First-principles data

Calculations on SrTi2O2F4 (I4/mmm) (double counting: following, kelvin: 600) with PBEsol+DMFT at 600 K yield a magnetic ions' share of the states at the poorer edge of the gap by DMFT, taken as 0 if there is no gap or a wide band sets it of 0.0 %.
With PBEsol+DMFT at 600 K with a fixed double counting, we obtain for cubic Laves phase LuCo₂ (Fd3̄m, No. 227) a magnetic ions' share of the states at the poorer edge of the gap by DMFT, taken as 0 if there is no gap or a wide band sets it of 0.0 % and a mean lasting moment of the Co atoms by DMFT of 0.4 μB.
With PBEsol+DMFT at 600 K with a fixed double counting, we obtain for orthorhombic vanadium(II) oxide (Pmmn, No. 59) (double counting: fixed, kelvin: 600) a magnetic ions' share of the states at the poorer edge of the gap by DMFT, taken as 0 if there is no gap or a wide band sets it of 91 %.
Calculations on tetragonal Na₃CrO₄ (I4̄2m, No. 121) (double counting: following, kelvin: 1200) with PBEsol+DMFT at 1200 K yield a magnetic ions' share of the states at the poorer edge of the gap by DMFT, taken as 0 if there is no gap or a wide band sets it of 0.0 %.
With PBEsol+DMFT at 600 K, we obtain for monoclinic MgCrP₂O₇ (P2, No. 3) (double counting: following, kelvin: 600) a magnetic ions' share of the states at the poorer edge of the gap by DMFT, taken as 0 if there is no gap or a wide band sets it of 78 % and a mean lasting moment of the Cr atoms by DMFT of 3.9 μB.
With PBEsol+DMFT at 600 K with a fixed double counting, we obtain for Li2NbCoAs2 (P-4m2) (double counting: fixed, kelvin: 600) a magnetic ions' share of the states at the poorer edge of the gap by DMFT, taken as 0 if there is no gap or a wide band sets it of 0.0 %.
Calculations on TaMnP (P-62m) (double counting: fixed, kelvin: 600) with PBEsol+DMFT at 600 K with a fixed double counting yield a magnetic ions' share of the states at the poorer edge of the gap by DMFT, taken as 0 if there is no gap or a wide band sets it of 0.0 % and a mean lasting moment of the Mn atoms by DMFT of 1.2 μB.
Calculations on Na3Mn2Sn2 (P6/mmm) (double counting: fixed, kelvin: 600) with PBEsol+DMFT at 600 K with a fixed double counting yield a magnetic ions' share of the states at the poorer edge of the gap by DMFT, taken as 0 if there is no gap or a wide band sets it of 0.0 %.
Calculations on monoclinic sodium cobalt orthosilicate (Pc, No. 7) (double counting: following, kelvin: 600) with PBEsol+DMFT at 600 K yield a magnetic ions' share of the states at the poorer edge of the gap by DMFT, taken as 0 if there is no gap or a wide band sets it of 0.0 % and a mean lasting moment of the Co atoms by DMFT of 2.9 μB.
With PBEsol+DMFT at 600 K with a fixed double counting, we obtain for monoclinic Ni₂TiS₄ (C2/m, No. 12) (double counting: fixed, kelvin: 600) a magnetic ions' share of the states at the poorer edge of the gap by DMFT, taken as 0 if there is no gap or a wide band sets it of 0.0 %.
Calculations on monoclinic MnAs₂O₄ (P2₁, No. 4) (double counting: following, kelvin: 600) with PBEsol+DMFT at 600 K yield a magnetic ions' share of the states at the poorer edge of the gap by DMFT, taken as 0 if there is no gap or a wide band sets it of 1 % and a mean lasting moment of the Mn atoms by DMFT of 4.8 μB.
With PBEsol+DMFT at 600 K with a fixed double counting, we obtain for cubic CoZn₃ (Pm3̄m, No. 221) (double counting: fixed, kelvin: 600) a magnetic ions' share of the states at the poorer edge of the gap by DMFT, taken as 0 if there is no gap or a wide band sets it of 0.0 %.
Calculations on hexagonal RbMg₃Co₂Tl₆ (P6/mmm, No. 191) (double counting: fixed, kelvin: 600) with PBEsol+DMFT at 600 K with a fixed double counting yield a magnetic ions' share of the states at the poorer edge of the gap by DMFT, taken as 0 if there is no gap or a wide band sets it of 0.0 %.
With PBEsol+DMFT at 600 K with a fixed double counting, we obtain for orthorhombic BaNi₂Ge (Pmmn, No. 59) (double counting: fixed, kelvin: 600) a magnetic ions' share of the states at the poorer edge of the gap by DMFT, taken as 0 if there is no gap or a wide band sets it of 0.0 %.
With PBEsol+DMFT at 600 K with a fixed double counting, we obtain for cubic Fe₃Pt (Pm3̄n, No. 223) (double counting: fixed, kelvin: 600) a magnetic ions' share of the states at the poorer edge of the gap by DMFT, taken as 0 if there is no gap or a wide band sets it of 0.0 %.
Calculations on tetragonal Co₂Ni₂PtBe (P4/mmm, No. 123) (double counting: fixed, kelvin: 600) with PBEsol+DMFT at 600 K with a fixed double counting yield a magnetic ions' share of the states at the poorer edge of the gap by DMFT, taken as 0 if there is no gap or a wide band sets it of 0.0 %.